trilithium niobate (space group #63) was studied in r²SCAN, of the electrons alone, at long wavelengths, where its index of refraction equals 1.715 and its optical birefringence equals 0.050.

Within r²SCAN, of the electrons alone, at long wavelengths, half-Heusler RhTiSb (space group #216) is found to have an index of refraction of 4.159 and an optical birefringence of 0.000.

Within r²SCAN, of the electrons alone, at long wavelengths, Be2RbF5 (space group #150) is found to have an index of refraction of 1.349 and an optical birefringence of 0.009. In the lab, Be2RbF5 (phase not stated) shows a refractive index of 1.332 (mean index).

rubidium silicofluoride (space group #164) was studied in PBEsol, of the electrons alone, where its index of refraction equals 1.441 and its optical birefringence equals 0.018. As measured, Rb2SiF6 (Fm-3m) has a refractive index of 1.3534 (at 589 nm).

Within r²SCAN, of the electrons alone, at long wavelengths, BeK2B2O5 (space group #5) is found to have an index of refraction of 1.525 and an optical birefringence of 0.098.

Within r²SCAN, of the electrons alone, at long wavelengths, PaAgO3 (space group #167) is found to have an index of refraction of 2.280 and an optical birefringence of 0.033.

RhGeSi2As3 (space group #1) was studied in r²SCAN, of the electrons alone, where its index of refraction equals 4.240 and its optical birefringence equals 0.333.

TiPdSr2O6 (space group #148) was studied in r²SCAN, of the electrons alone, at long wavelengths, where its index of refraction equals 2.431 and its optical birefringence equals 0.248.

HgHfF6 (space group R-3) was studied in r²SCAN, of the electrons alone, at long wavelengths, where its index of refraction equals 1.549 and its optical birefringence equals 0.040.

bismuth(III) chloride (space group #62) was studied in r²SCAN, of the electrons alone, where its index of refraction equals 2.120 and its optical birefringence equals 0.163.

BaAg2MgV2O8 (space group P-3) was studied in r²SCAN, of the electrons alone, at long wavelengths, where its index of refraction equals 2.052 and its optical birefringence equals 0.017.

Within r²SCAN, of the electrons alone, at long wavelengths, holmium orthotantalate (space group #13) is found to have an index of refraction of 2.081 and an optical birefringence of 0.087.

Within r²SCAN, of the electrons alone, at long wavelengths, OsPS (space group P21/c) is found to have an index of refraction of 3.892 and an optical birefringence of 0.151.

barium fluorogermanate (space group #166) was studied in r²SCAN, of the electrons alone, at long wavelengths, where its index of refraction equals 1.500 and its optical birefringence equals 0.026.

Within r²SCAN, of the electrons alone, at long wavelengths, HoCuGeCl6 (space group R3) is found to have an index of refraction of 1.936 and an optical birefringence of 0.061.

Within r²SCAN, of the electrons alone, BSF (space group #156) is found to have an index of refraction of 1.975 and an optical birefringence of 0.557.

strontium silicofluoride (space group #166) was studied in r²SCAN, of the electrons alone, at long wavelengths, where its index of refraction equals 1.456 and its optical birefringence equals 0.023.

Within r²SCAN, of the electrons alone, at long wavelengths, SnTiO4 (space group #35) is found to have an index of refraction of 2.250 and an optical birefringence of 0.222.

Within r²SCAN, of the electrons alone, at long wavelengths, Na3Al3B4O12 (space group #220) is found to have an index of refraction of 1.519 and an optical birefringence of 0.000.

NbO2(OCN) (space group Pc) was studied in r²SCAN, of the electrons alone, where its index of refraction equals 1.968 and its optical birefringence equals 0.349.

scandium metaphosphate (space group #146) was studied in r²SCAN, of the electrons alone, at long wavelengths, where its index of refraction equals 1.468 and its optical birefringence equals 0.034.

Within r²SCAN, of the electrons alone, at long wavelengths, KBeScTe3 (space group Cmcm) is found to have an index of refraction of 2.607 and an optical birefringence of 0.662.

Within r²SCAN, of the electrons alone, at long wavelengths, Na2CdSnS4 (space group Pc) is found to have an index of refraction of 2.021 and an optical birefringence of 0.038.

Within r²SCAN, of the electrons alone, at long wavelengths, Rb2GeF6 (space group P-3m1) is found to have an index of refraction of 1.439 and an optical birefringence of 0.015. When Rb2GeF6 (phase not stated) is measured, the refractive index is 1.3961 (at 589 nm, middle principal value).

Within r²SCAN, of the electrons alone, at long wavelengths, monoclinic rubidium tantalate is found to have an index of refraction of 1.862 and an optical birefringence of 0.153.

PdPtGe2Se2 (space group P21) was studied in r²SCAN, of the electrons alone, at long wavelengths, where its index of refraction equals 4.972 and its optical birefringence equals 0.118.

Within r²SCAN, of the electrons alone, at long wavelengths, Sn2ZrO6 (space group #58) is found to have an index of refraction of 2.061 and an optical birefringence of 0.117.

strontium zirconium trioxide (space group #167) was studied in r²SCAN, of the electrons alone, at long wavelengths, where its index of refraction equals 2.059 and its optical birefringence equals 0.029.

Within r²SCAN, of the electrons alone, BeB2Se4 (space group #82) is found to have an index of refraction of 2.654 and an optical birefringence of 0.050.

Within r²SCAN, of the electrons alone, at long wavelengths, caesium hexafluorogermanate (space group #164) is found to have an index of refraction of 1.477 and an optical birefringence of 0.022.

Within r²SCAN, of the electrons alone, at long wavelengths, tellurium(IV) oxide (space group #113) is found to have an index of refraction of 2.000 and an optical birefringence of 0.441. In the lab, TeO2 (phase not stated) shows a refractive index of 2.35 (visible). In the lab, TeO2 (tellurite, Pbca) shows a size of the birefringence of 0.35 (single crystal, at 671 nm).

ThIrSb (space group F-43m) was studied in r²SCAN, of the electrons alone, at long wavelengths, where its index of refraction equals 4.560 and its optical birefringence equals 0.000.